Simulation summary

| Compound | Symmetry | Case | Method | Cleavage energy Ecl [J m⁻²] |
|---|---|---|---|---|
| MoReS4 | Pmma | sheet, 2 layers | rev-vdW-DF2 | 0.54 |
| NbWS3Se | C2/m | sheet, 2 layers | PBE+D3(BJ) | 0.61 |
| GeSb2Se2Te2 | No. 160 | 2D sheet, 2 layers | DFT (LDA) | 0.36 |
| 2H epsilon-gallium(II) selenide | - | 2D sheet, 1 layer | PET-MAD-S 1.6+D3(BJ) (machine-learned potential) | 0.30 |
| Janus PtSSe | - | 2D sheet, 2 layers | PBE+D3(BJ) | 0.72 |
| W2MoS6 | No. 8 | 2D sheet, 2 layers | PET-MAD-S 1.6+D3(BJ) (machine-learned potential) | 0.52 |
| MoSSe | P-3m1 | sheet, 5 layers | PBE+D3(BJ) | 0.56 |
| HfSnS4 | No. 12 | 2D sheet, 2 layers | PBE+D3(BJ) | 0.36 |
| SnBiSbTe4 | C2/m | sheet, 2 layers | r2SCAN+rVV10 | 0.29 |
| Bi3SbSe3Te3 | Cm | sheet, 2 layers | PBE+D3(BJ) | 0.43 |
| BiSbSeTe2 | No. 6 | 2D sheet, 2 layers | MACE-MPA-0+D3(BJ) (machine-learned potential) | 0.43 |
| indium(II) selenide | No. 160 | 2D sheet, 3 layers | optB88-vdW | 0.29 |
| HfSnS2Se2 | No. 12 | 2D sheet, 2 layers | PBE+D3(BJ) | 0.37 |
| ordered GaSe0.5S0.5 | No. 156 | 2D sheet, 1 layer | PBE+D3(BJ) | 0.29 |
| indium(II) telluride | No. 160 | 2D sheet, 1 layer | vdW-DF | 0.22 |
| Sb2Se2Te | No. 160 | 2D sheet, 2 layers | PET-OMAD-S+D3(BJ) (machine-learned potential) | 0.74 |